DFT results

According to DFT-r2SCAN, the N-Si pair (Nᵢ–Si_Hf) in monoclinic HfO₂ (remark: the host may rearrange around Si_Hf–N_i(-3); N_i(-3) can rearrange into a lower defect; the host may rearrange around N_i(-3); N_i can rearrange into a lower defect) has a binding energy (positive = bound) for (Si_Hf–Nᵢ) (q = -3) from Si_Hf (q = 0) + Nᵢ (q = -3) of 1.63 eV.